With HSE06, we obtain for CaPd4In2Sn (R-3m) a D(E) averaged from about 0.2 eV below to about 0.2 eV above EF of 0.270 states/eV per atom.

Calculations on Ca3MgN2Sb2Zn2 (Pm) with LDA yield a D(E) averaged from about 0.2 eV below to about 0.2 eV above EF of 0.052 states/eV per atom.